r2SCAN run on Sr2La4Ti5O18 [R-3, rhombohedral] finished: volume of the conventional unit cell (hexagonal axes) = 1059 Å³, number of formula units Z = 3
MACE-MPA-0 (machine-learned potential) run on Mn3Cr7FeSi5 [R3m, rhombohedral] finished: volume of the conventional unit cell (hexagonal axes, Z = 3) = 540.5 Å³
PBEsol run on L11 CoPt [R-3m, rhombohedral] finished: volume of the conventional unit cell (hexagonal axes, 6 atoms) = 78.30 Å³
WC run on SrNiPdSi [P-6m2, hexagonal] finished: volume of the conventional unit cell (Z = 2) = 154.7 Å³
SevenNet-0 (machine-learned potential) run on Ga4AlAs5 [Imm2, orthorhombic] finished: volume of the conventional unit cell = 474.7 Å³, number of formula units Z = 2
vdW-DF-cx run on ZnGeN2 [R3m, rhombohedral] finished: volume of the conventional unit cell (hexagonal axes, 12 atoms) = 141.8 Å³
PET-OMAD-S (machine-learned potential) run on LuBiO2S [P3m1] finished: volume of the conventional unit cell (5 atoms) = 83.19 Å³
r²SCANh run on RbNaS [P-6m2, hexagonal] finished: volume of the conventional unit cell = 88.91 Å³, number of formula units Z = 1
r2SCAN run on Ga4NP2Sb [R3m, rhombohedral] finished: volume of the conventional unit cell (hexagonal axes, 24 atoms) = 477.7 Å³
PBEsol run on TaAs2 [C2/m] finished: volume of the conventional unit cell = 212.4 Å³, number of atoms in the cell = 12, volume per atom = 17.70 Å³
r2SCAN run on Tl3P11 [Cm, monoclinic] finished: volume of the conventional unit cell (28 atoms) = 707.0 Å³
r²SCAN+rVV10 run on RbTlSb2Te4 [C2, monoclinic] finished: volume of the conventional unit cell = 628.0 Å³, number of formula units Z = 2
HSE06 run on Ba3Zn2P4 [C2/m] finished: volume of the conventional unit cell = 466.0 Å³, number of atoms in the cell = 18
r2SCAN run on Ti6Ga2N [P-3m1, trigonal] finished: volume of the conventional unit cell (9 atoms) = 133.1 Å³
PBEsol run on SiGe [P-6m2, hexagonal] finished: volume of the conventional unit cell (4 atoms) = 84.84 Å³
MS-B86bl run on Sb2Ga2PAs3 [Pmm2] finished: volume of the conventional unit cell (8 atoms) = 219.5 Å³, volume per atom = 27.44 Å³